First-principles data

| formula | symmetry | method | result |
|---|---|---|---|
| cubic MgTiRhTl | F4̄3m | r2SCAN meta-GGA | cell volume 271.8 Å³; number of formula units Z 4; volume per atom 16.99 Å³ |
| orthorhombic RbBaCrO₃ | Cmce | PBE+U | unit cell volume (48 atoms) 925.0 Å³; volume per atom 19.27 Å³ |